Simulation summary

Within r²SCAN with spin–orbit coupling, holes in Ru2VGa (Fm-3m) (remark: The undoped crystal's own electrons and holes change the coefficient by 10 μV/K or more up to 10²¹ per cm³ at 300 K, up to 10²¹ at 600 K and up to 10²¹ at 900 K, and the second set's often at heavier doping and lower temperature too. Those values hang on the overlap, and on giving electrons and holes the same relaxation time. HSE06 gives these bands no gap) is found to have a maximum power factor divided by relaxation time at 300 K of 0.22 ×10¹⁰ W/(m K² s), a maximum power factor divided by relaxation time at 600 K of 1.0 ×10¹⁰ W/(m K² s) and a maximum power factor divided by relaxation time at 900 K of 2.9 ×10¹⁰ W/(m K² s). Within r²SCAN with spin–orbit coupling, free holes in RuGa3 (P42/mnm, tetragonal) (remark: The undoped crystal's own electrons and holes change the coefficient by 10 μV/K or more up to 10¹⁸ per cm³ at 600 K and up to 10¹⁹ at 900 K, and the second set's often at heavier doping and lower temperature too. Those values hang on the gap, and on giving electrons and holes the same relaxation time. HSE06 gives these bands a gap of 0.80 eV) is found to have a maximum power factor divided by relaxation time at 300 K of 9.7 ×10¹⁰ W/(m K² s), a maximum power factor divided by relaxation time at 600 K of 28 ×10¹⁰ W/(m K² s) and a maximum power factor divided by relaxation time at 900 K of 49 ×10¹⁰ W/(m K² s).